Calculated properties

crystal; space group; functional; result
monoclinic Sn3Ta2O8; C2/c; HSE06; "unit-cell volume 802.4 Å³; number of formula units Z 4; volume per atom 15.43 Å³"
orthorhombic Sc2AgZn; Cmcm; PBEsol; "unit-cell volume 299.9 Å³; number of formula units Z 4"